First-principles data

Na2LaBiS4 [P2/m] by OFR2 => unit cell volume 190.9 Å³, number of atoms in the cell 8
BiTaO4 [C2/c] by PBEsol => conventional cell volume 313.1 Å³, number of formula units Z 4
Cu4WSe5 [P-1] by r2SCAN+rVV10 => unit cell volume 1515 Å³, number of atoms in the cell 80
Mg2SiSe4 [Pmn21] by HSEsol => unit cell volume (Z = 2) 366.1 Å³
Au5Bi [R32] by PBE => unit cell volume (hexagonal axes, Z = 3) 361.3 Å³
FePd2Al3 [P4/mmm] by r²SCAN => volume of the unit cell 80.88 Å³, number of atoms in the cell 6, volume per atom 13.48 Å³
MoPt4 [I4/m] by EAM (force field) => unit cell volume (10 atoms) 152.4 Å³
CdSiSbAs [I212121] by PBEsol => volume of the conventional unit cell 427.5 Å³, number of formula units Z 4
Ag2HgGeS4 [Pc] by r2SCAN+rVV10 => conventional cell volume 364.0 Å³, number of atoms in the cell 16
GaB2N2P [P3m1] by r2SCAN+D4 => unit cell volume 56.42 Å³, number of atoms in the cell 6
Mg3ZnSi2S8 [R-3m] by PBEsol => unit-cell volume (hexagonal axes) 768.7 Å³, number of formula units Z 3
Ba2CaB2SeS5 [Cm] by SevenNet-l3i5+D3(BJ) (machine-learned potential) => conventional cell volume (22 atoms) 529.0 Å³
LaBi(BO3)2 [Pc] by PBE => unit cell volume (20 atoms) 251.8 Å³, volume per atom 12.59 Å³
RhPtGa2 [Fm-3m] by r²SCAN => conventional cell volume 227.0 Å³, number of formula units Z 4
Ba-I by r²SCAN => unit cell volume 130.1 Å³, number of atoms in the cell 2
BaCu2P2 [P4/nmm] by r²SCAN => cell volume V 182.5 Å³, number of atoms in the cell 10
Ba2Mg3SiAs2 [P63/mmc] by r2SCAN+rVV10 => cell volume V (Z = 2) 449.9 Å³
MoRh2Ni [Amm2] by r²SCAN => unit cell volume 212.7 Å³, number of atoms in the cell 16
Fe4Ni6Pt3 [I-43m] by r²SCAN => cell volume 646.9 Å³, number of atoms in the cell 52
Pb8S7Se [P2/m] by PBEsol => unit cell volume 416.8 Å³, number of formula units Z 1, volume per atom 26.05 Å³
hexagonal MoP by PET-OMat-S (machine-learned potential) => unit-cell volume (2 atoms) 28.99 Å³
Tb5Dy3N8 [R-3m] by r²SCAN => unit cell volume (hexagonal axes, 48 atoms) 710.9 Å³
NiCd2 [P4/mmm] by r²SCAN => cell volume 56.82 Å³, number of atoms in the cell 3
sphalerite ZnTe by MS2 => volume of the conventional unit cell (Z = 4) 222.9 Å³
AlSb3Nb4O16 [P1] by HSE06 (remark: doubtful: the cell isn't fully relaxed) => volume of the unit cell (24 atoms) 353.9 Å³
YHfGe [P4/nmm] by r²SCAN => unit cell volume (Z = 2) 136.9 Å³
Na2AgCr2O8 [P-1] by r2SCAN+U => conventional cell volume 176.8 Å³, number of atoms in the cell 13
Pb2In2S3Po2 [P-3m1] by r2SCAN+rVV10 => unit cell volume (9 atoms) 255.1 Å³
MgCd2HgS2Se2 [Pm] by BLYP => unit cell volume 231.1 Å³, number of atoms in the cell 8, volume per atom 28.89 Å³
EuTiO3 [Pm-3m] by LAK => unit cell volume 60.70 Å³, number of atoms in the cell 5
TiNiSi4 [R-3m] by r2SCAN+rVV10 => unit cell volume (hexagonal axes, Z = 3) 261.6 Å³, volume per atom 14.53 Å³
CaLaNSe [R3m] by r²SCAN => unit cell volume (hexagonal axes, Z = 3) 263.5 Å³